DFT results

| Compound | Space group | System | Functional | Remark | Result |
|---|---|---|---|---|---|
| half-Heusler TiRhBi | - | - | r2SCAN+SOC | The undoped crystal's own electrons and holes change the coefficient by 10 μV/K or more up to 10¹⁹ per cm³ at 900 K, and the second set's often at heavier doping and lower temperature too. Those values hang on the gap, and on giving electrons and holes the same relaxation time | S_undoped(600 K) with DOS scattering 535 μV K⁻¹; S_undoped(900 K) with DOS scattering 429 μV K⁻¹ |
| CrCdGaF6 | P312 | - | SevenNet-l3i5 (machine-learned potential) | - | lowest zone-center optical phonon frequency (negative if imaginary) 42.12 cm^-1 |
| 2H-MoSe2 | P63/mmc | interstitial Mo, in the growth that favours it most | r2SCAN+rVV10 with HSE06 band edges | - | formation energy E_f of the defect with charge -4 for a Fermi level at the top of the valence band 10.66 eV |
| MgIr6Al5 | Immm | - | r²SCAN | - | C44 143 GPa; C55 137 GPa; C66 142 GPa |
| Y5Cu4Au | P4/mmm | - | r²SCAN | - | reflectance at a wavelength of 450 nm 32 %; reflectance at a wavelength of 550 nm 37 %; reflectance at a wavelength of 633 nm 51 %; reflectance at a wavelength of 650 nm 56 % |
| Cd2HgSe2Te | P3m1 | - | GGA-PBEsol | without LO-TO splitting | highest Γ-point phonon frequency 178 cm^-1 |
| ZnGaF5 | C2/c | - | HSEsol | - | formation energy from the elements -2.64 eV/atom |
| RhAsS | Pca21 | - | r²SCAN | - | rate of change of band-gap energy with temperature at room temperature -0.38 meV/K; band gap ZPR -78 meV; total bandgap shift (zero-point + thermal) at room temperature -148 meV; change in band gap from 0 to 300 K -70 meV; directionally averaged high-frequency permittivity 16.30 |
| RhSn10Ge4SbO32 | Cm | - | HSE | - | computed band gap in the presence of spin-orbit coupling 1.61 eV; crystal density 6.83 g/cm³; energy above the convex hull of competing phases 40 meV atom⁻¹ |
| Mg2Cd4SeS3Te2 | P1 | - | HSE | - | computed bandgap energy 2.02 eV |
| Mg2NbN3 | C2/c | N-site vacancy, site 8f at 0.16 0.43 0.07, in the growth that favours it most | r2SCAN with HSE06 band edges | further charges may be stable | midgap formation energy 0.72 eV |
| Na5Gd4Si4O16F | I-4 | - | r²SCAN | - | B/G 2.23; v_l 5.92 km/s; shear wave velocity 3.14 km/s; Debye-averaged speed of sound 3.51 km/s; θ_D 451 K; amorphous limit of the lattice thermal conductivity 1.3 W/(m·K) |
| Zr6C2ON2 | C2/m | - | r²SCAN | - | crystal density 6.83 g/cm³; energy above the convex hull of competing phases 24 meV atom⁻¹; cohesive energy 7.27 eV/atom; total DOS at the Fermi energy 0.29 per eV per atom |
| NaLi2AgS2 | Ibam | - | r2SCAN shifted to the HSE06 gap | - | long-wavelength refractive index 2.10; electronic dielectric constant 4.42; index of refraction n for 589 nm light 2.20; long-wavelength Δn 0.050; Δn(589 nm) 0.048; reciprocal dispersive power 16 |
| LiCaPuF8 | C2 | - | r²SCAN | - | electron DOS mass m_de 15 m_e; N_c at room temperature 1.5e+21 per cm³; ΔE to next CB (same spin) 0.22 eV; E_CBM(opposite spin) − E_CBM 0.89 eV; effective mass (holes) 23 m_e; density of states effective mass of holes 12 m_e |
| CaLuO(BO3) | Pnma | at 600 K | r²SCAN | - | Λ_median of heat-carrying phonons 8.6 nm; median group speed of heat-conducting phonon modes 2.6 km/s; median lifetime of heat-carrying phonons 3.0 ps |
| IrAsS4 | C2/m | holes | HSE06+SOC | - | thermopower at 900 K for a doping level of 1e+18 cm⁻³ 369 μV K⁻¹; thermopower at 900 K for a doping level of 1e+19 cm⁻³ 589 μV K⁻¹; thermopower at 900 K for a doping level of 1e+20 cm⁻³ 399 μV K⁻¹; thermopower at 900 K for a doping level of 1e+21 cm⁻³ 206 μV K⁻¹ |
| Cs2RbMnO4 | Imm2 | - | r2SCAN+U | - | electron band mass 6.90 m_e |
| ZnAlB | P3m1 | - | r²SCAN | - | reflectance at a wavelength of 450 nm 77 %; reflectance at a wavelength of 550 nm 74 %; reflectance at a wavelength of 633 nm 74 %; reflectance at a wavelength of 650 nm 73 % |
| Ti2TaIn | P4/mmm | - | WC | - | near-Fermi-level density of states (DOS, window half-width ≈ 0.2 eV) 0.973 states/eV per atom; mean Fermi velocity ⟨v_F⟩ 3.312 10⁵ m/s |
| CaRhGe2 | Cmcm | - | r²SCAN | - | plasma frequency 4.94 eV; root-mean-square Fermi velocity 6.66 ×10⁵ m/s; figure of merit ρ_0λ 13.8 ×10⁻¹⁶ Ω m²; minimum unscreened plasma frequency 3.64 eV; maximum Drude plasma frequency 5.97 eV; product of resistivity and electron mean free path along the most favourable axis 9.29 ×10⁻¹⁶ Ω m² |
| CaMgHf2O6 | Imm2 | - | r²SCAN | - | static ε_r 28.1 |
| ZrTc4Ge2 | P42/mnm | (110) surface | r²SCAN | - | ΔE_ads of undissociated N2 at the r²SCAN level -1.07 eV |
| PbxFe1−xS (x = 0.875) | Fm-3m | random substitutional alloy | r2SCAN+rVV10 | - | ΔE_mix 41.5 meV atom⁻¹; ΔH_mix/[x(1 − x)] 0.758 eV per shared site; net spin magnetic moment per atom 0.00 Bohr magnetons per atom; crystal density 7.19 g/cm³; excess volume relative to Vegard's law 3.6 % |